{"formula": "orthorhombic Sc2Ga3Al", "sg": "#69", "xc": "DFT (r2SCAN)", "volume of the unit cell [Å³]": 843.8, "number of formula units Z": 8}
{"formula": "tetragonal EuZnBi2", "sg": "#139", "xc": "r²SCAN+rVV10", "unit cell volume (16 atoms) [Å³]": 439.0}